Simulation summary

PET-OMat-S (machine-learned potential) gives V3CN2 in C2/m, monoclinic a unit-cell volume of 212.7 Å³ and a number of atoms in the cell of 24.